DFT results

rhombohedral Al3InP2Sb2 [R3m, No. 160]
functional: PBEsol+D3(BJ)+SOC
bulk modulus: 67 GPa